B2 CaCd (Pm-3m), (110) surface by r2SCAN → surface energy 0.68 J/m2
Ag2CuAl2 (R-3m), (10-11) surface, d_slab = 4.9 Å by HSE06 (remark: doubtful: it includes the strain energy of another functional's geometry) → surface energy 0.99 J/m2
La2RuIrO7 (Imma), (101) surface by r2SCAN → surface energy 1.04 J/m2
LaBiO2Se (P21/m), (010) surface, d_slab = 8.1 Å by HSEsol+SOC (remark: doubtful: it includes the strain energy of another functional's geometry) → surface energy 0.58 J/m2
alpha-Zr2O(PO4)2 (C2/m), (10-1) surface, ending in ZrO3 over O by r2SCAN → surface energy 0.55 J/m2
Cu2SO4 (Fddd), (001) surface, outermost layer CuO2, subsurface S by r2SCAN+rVV10 → surface energy 0.31 J/m2
CuGaAl (F-43m), (111) surface by r2SCAN → surface energy 1.25 J/m2
CaTi5O11 (Pnma), (010) surface, outermost layer O, subsurface O and Ti2O by r2SCAN → surface energy 0.57 J/m2